crystal  symmetry  method  total spin moment per formula unit [μB]
Nb5SiAs2  I4/mcm  r2SCAN  0.00